Compound; Space group; Theory; Result
Tb6FeBi2; P-62m; r2SCAN+rVV10; cell volume V (9 atoms) 250.9 Å³
HgCdSTe; P3m1, no. 156; DFT (LDA); unit-cell volume (4 atoms) 116.0 Å³
HfPtS4; P-3m1, no. 164; DFT (LDA); "unit-cell volume 114.8 Å³; number of atoms in the cell 6; volume per atom 19.13 Å³"
Rb2KCoH6; Fm-3m, no. 225; DFT-r2SCAN; "cell volume (Z = 4) 584.0 Å³; volume per atom 14.60 Å³"
Fe2AlSi4; Fmm2, no. 42; DFT-r2SCAN; unit cell volume (56 atoms) 695.0 Å³
In2NP; P3m1, no. 156; optB88-vdW; "cell volume 85.11 Å³; number of formula units Z 1; volume per atom 21.28 Å³"
Cs3InSb2; Ibam, no. 72; r2SCAN+rVV10; "unit cell volume 1107 Å³; number of atoms in the cell 24; volume per atom 46.14 Å³"
SiTe3; P2_1/c, no. 14; r2SCAN+rVV10; "cell volume V 591.4 Å³; number of formula units Z 4"
Cs2AgVS4; Fddd, no. 70; vdW-DF3-opt2; "unit-cell volume 1915 Å³; number of formula units Z 8; volume per atom 29.92 Å³"
YNiPt; P6_3/mmc, no. 194; DFT-r2SCAN; "cell volume V 113.3 Å³; number of atoms in the cell 6"
Hf3TaAu8; Immm, no. 71; SevenNet-0 (machine-learned potential); volume of the conventional unit cell (Z = 2) 445.1 Å³
Nd3NiAu5; R-3, no. 148; DFT-PBE; unit-cell volume (hexagonal axes, 54 atoms) 1210 Å³
Ba6SnO8; Fm-3m, no. 225; DFT-HSE06; cell volume V (60 atoms) 1242 Å³
B2 ScAl; Pm-3m, no. 221; DFT-r2SCAN; "cell volume V (Z = 1) 38.28 Å³; volume per atom 19.14 Å³"
Sn3Ge3N8; Imm2; MACE-MPA-0+D3(BJ) (machine-learned potential); "cell volume 325.2 Å³; number of formula units Z 2"
NbRh2Hg; I4/mmm, no. 139; HSE12; "unit cell volume (8 atoms) 125.3 Å³; volume per atom 15.67 Å³"